Computed values

crystal	space group	case	method	remark	result
Al1 Pd1 Ti1 Zn1	F$\bar{4}$3m	-	DFT (r2SCAN)	-	modulus of rigidity 39.6 GPa; Young's modulus (Y) 109 GPa; Poisson's ratio σ 0.38; crystal density 6.90 g/cm3; bulk modulus (K) 146 GPa; universal elastic anisotropy (A$_U$) 7.5
cubic aluminum fluoride	-	F vacancy	DD-RSH-CAM	The perfect crystal gains by a distortion that a defect or a carrier set off in another calculation, so it is probably unstable at 0 K, and these numbers are for the undistorted form	(+1/0) thermodynamic transition level above the valence band edge 10.82 eV; (+1/0) thermodynamic transition level below the conduction band edge 4.49 eV; (0/−1) thermodynamic transition level above the valence band edge 11.32 eV; (0/−1) thermodynamic transition level below the conduction band edge 4.00 eV
Ni3 Ru1 Y4	P4/mmm	-	DFT (r2SCAN)	-	cell length a 3.380 Å; lattice parameter c 13.46 Å; crystal density 6.830 g/cm3; nearest-neighbor distance averaged over all atoms 2.914 Å; shortest interatomic distance d$_{min}$ 2.910 Å
Ge3 Pb1 S1 Se3	Cm	under uniaxial strain of -0.75% in the [010] direction	r2SCAN+rVV10	-	computed lowest direct band-gap energy E$_{dir}$ 0.572 eV
Cr1 Mg3 N3	Cmcm	-	hybrid DFT (HSE06)	-	computed band gap 1.59 eV
BiIn2GaS6	P21/m	(10-1) surface, ending in S (out of InS) over In (out of InS) and S, from the bulk band edges	hybrid DFT (HSE06)	-	surface ionisation energy 6.77 eV
Cu3 Na1 O2	Ibam	-	DFT (r2SCAN)	-	density of states effective mass for electrons 1.9 m_0; electron effective density of states (Nc) at room temperature 6.5e+19 cm⁻³; E$_{CB2}$ − E$_{CB1}$ 0.30 eV; hole effective mass m$_h$* 1.5 m_0; hole DOS effective mass 2.7 m_0; valence-band effective DOS at room temperature 1.1e+20 cm⁻³
Sr2Ca7	P-62m	-	DFT (r2SCAN)	-	average atomic basin volume of strontium from Bader analysis 41.3 Å³; average atomic basin volume of calcium from Bader analysis 47.3 Å³
Cs2 Ge2 S5	C2/c	-	r2SCAN+rVV10	-	electron effective mass 1.00 m_0
Mn2 Pd1 Te6	P$\bar{3}$1m	-	r2SCAN + SOC	-	manganese orbital moment m$_{orb}$ for S ∥ c 0.054 Bohr magnetons; m$_{orb}$(Mn) for M ∥ [1 $\bar{1}$ 0] 0.047 Bohr magnetons
La3 Ni7 Ru2	R$\bar{3}$m	-	DFT (r2SCAN)	-	average atomic basin volume of lanthanum from Bader analysis 19.4 Å³; average atomic basin volume of nickel from Bader analysis 13.8 Å³; average atomic basin volume of ruthenium from Bader analysis 16.2 Å³
BaSrHf3S8	Cm	-	DFT (PBEsol)	-	average ε$_∞$ 6.574; directionally averaged long-wavelength refractive index 2.564
Ni2 Rh1 Sb1	P4/mmm	-	DFT (r2SCAN)	-	principal component of the electric field gradient at the nickel site -4.58 ×10²¹ V/m²; EFG asymmetry parameter η at the Ni site 0.23; magnitude of e²qQ/h at the Ni site 17.9 MHz; highest ν$_{NQR}$(Ni) 9.05 MHz; principal component of the electric field gradient at the rhodium site -9.82 ×10²¹ V/m²; EFG asymmetry parameter η at the Rh site 0.00
Ac1 Cl1 Te1	Pnma	-	r2SCAN+rVV10 shifted to the HSE06 gap	-	a-axis refractive index at 589 nm 2.72; refractive index n along [010] at λ = 589 nm 2.71; refractive index along the c axis at 589 nm 2.59
YAl3O6	C2/c	-	AFQMC on the volume (with the RPA's size correction)	-	bulk modulus K calculated with AFQMC 158 GPa; volume from auxiliary-field quantum Monte Carlo 10.69 Å³ per atom; volume correction ΔV/V from AFQMC 0.3 %
Mo1 Si3 W2(110) surface	P4/nmm	-	DFT (r2SCAN)	-	work function Φ 4.52 eV
Ge1 Sn3 Te4	R3m	-	DFT (r2SCAN)	-	computed lowest direct band-gap energy E$_{dir}$ 0.181 eV
As2 Cu2 Ge1 Si1 Te2	R3m	1:1 superlattice	PET-OMat-S (machine-learned potential)	-	Hill-averaged shear modulus G$_H$ 17.62 GPa; Hill-averaged Young's modulus 47.97 GPa; elastic tensor component C$_{11}$ 79.45 GPa; elastic tensor component C$_{12}$ 54.53 GPa; elastic tensor component C$_{13}$ 37.67 GPa; elastic tensor component C$_{33}$ 100.0 GPa
Mg2 O6 Te1 Zn1	R3	-	r2SCAN shifted to the HSE06 gap	-	refractive index at 589 nm (E ⊥ c) 1.88; refractive index along the c axis at 589 nm 1.87
Zn$_x$Cd$_{1-x}$Te (x = 0.0625)/MgSe$_{1-x}$Te$_x$ (x = 0.875) interface, pseudomorphic on MgS$_{0.0625}$Te$_{0.9375}$(001)	-	-	HSE06 + SOC	-	conduction-band edge of the second layer above that of the first layer 0.824 eV; valence-band edge of the first layer above that of the second layer 0.763 eV; computed bandgap of the first layer 1.274 eV; computed bandgap of the second layer 2.860 eV
Hg4 Mg1 Te5	I$\bar{4}$m2	-	r2SCAN + SOC	The undoped crystal's own electrons and holes change the coefficient by 10 μV/K or more up to 10¹⁹ per cm³ at 300 K, up to 10¹⁹ at 600 K and up to 10²⁰ at 900 K, and the second set's often at heavier doping and lower temperature too. Those values, of which some even have their sign reversed, hang on the gap, and on giving electrons and holes the same relaxation time. r2SCAN can close a real gap. HSE06 gives these bands a gap of 0.22 eV	a-axis Seebeck coefficient α$_a$ (undoped, T = 300 K) -75 uV/K; a-axis Seebeck coefficient α$_a$ (undoped, T = 600 K) -66 uV/K; a-axis Seebeck coefficient α$_a$ (undoped, T = 900 K) -60 uV/K; S$_c$ (undoped, 300 K) -78 uV/K; S$_c$ (undoped, 600 K) -91 uV/K; S$_c$ (undoped, 900 K) -95 uV/K
bilayer with MoTe$_2$ on top of MoTeS	-	-	r2SCAN+rVV10 with HSE06 band edges	this method failed a lab check: barrier for holes	valence-band edge of the bottom layer above that of the top layer -1.00 eV
rubidium hexafluororuthenate(V)	R$\bar{3}$m	-	DFT (r2SCAN)	-	K/G 2.28; longitudinal acoustic velocity 2.81 km s⁻¹; v$_t$ 1.48 km s⁻¹; Debye sound velocity v$_D$ 1.65 km s⁻¹; Debye temperature 195 K; minimum lattice contribution to the thermal conductivity 0.50 W/m·K
P2 S6 Ti1	P4$_2$/m	-	r2SCAN + SOC	-	spin splitting ΔE$_{VB}$ 0.00 meV; k-linear spin-splitting coefficient of the valence band 0.00 eV Å; SOC-induced conduction-band spin splitting 0.00 meV; spin-splitting parameter α of the conduction band 0.00 eV Å